Calculated properties

With DFT-r2SCAN, we obtain for CsCuSe [Cmcm] an a-axis length of 5.537 Å, a unit cell dimension b of 15.48 Å, a lattice parameter c of 5.146 Å, a ρ_calc of 4.148 g/cm^3, a mean NN distance of 2.731 Å and a minimum first-shell coordination distance d_min of Se of 2.268 Å.
Calculations on orthorhombic ZrTa2C2 [Immm] with DFT-r2SCAN yield an a-axis length of 3.236 Å, a unit cell dimension b of 4.338 Å, a lattice parameter c of 9.935 Å, a ρ_calc of 11.36 g/cm^3 and a mean NN distance of 2.206 Å.